Calculated properties

When Ta5CoSi2 (space group P-4m2) is calculated with HSE06, the unit cell volume (8 atoms) is 124.9 Å³ and the volume per atom is 15.61 Å³. When goslarite (ZnSO4·7H2O) is calculated with AM05, the unit cell volume (108 atoms) is 972.0 Å³.